| Crystal | Symmetry | Theory | Result |
|---|---|---|---|
| NiK2H4 | #139 | DFT (LDA) | volume of the conventional unit cell 164.7 Å³; number of formula units Z 2 |
| In4Ni8ReMn3 | #221 | SevenNet-l3i5 (machine-learned potential) | volume of the conventional unit cell (Z = 1) 222.8 Å³ |